Simulation summary

When LuYOsMg (F-43m) is calculated with DFT (PBE), the unit cell volume (16 atoms) is 342.7 Å³.